1. cubic CuTe2 (space group Pa-3): DFT (r2SCAN) volume of the unit cell 292.4 Å³, number of atoms in the cell 12
2. Ni3NbO6 (space group Pna21): r2SCAN+U volume of the unit cell 422.8 Å³, number of formula units Z 4